{"formula": "InGa6P5As2", "sg": "R3m", "xc": "MACE-MPA-0 (machine-learned potential)", "VRH shear modulus G [GPa]": 36.52, "Young's modulus (Voigt–Reuss–Hill average) [GPa]": 93.84, "elastic constant C11 [GPa]": 126.2, "elastic constant C12 [GPa]": 47.47, "elastic constant C13 [GPa]": 42.25, "elastic constant C33 [GPa]": 137.5}
{"formula": "BaNiUS3", "sg": "Cmcm", "xc": "r²SCAN", "m_e* along a [mₑ]": 1.6, "effective mass of electrons along the crystallographic c axis [mₑ]": 2.9, "electron m* (∥ b) [mₑ]": 4.5}
{"formula": "B2 AgCd", "xc": "r²SCAN", "bulk modulus [GPa]": 88}
{"formula": "tetragonal Rh₅Zn₂Al", "sg": "No. 139", "xc": "r²SCAN", "volume-specific absorption cross-section σ_abs/V of a small sphere in H₂O (400–700 nm) [μm²/μm³]": 12, "volume-specific absorption cross-section σ_abs/V of a small sphere in H₂O (700–1350 nm) [μm²/μm³]": 3.0}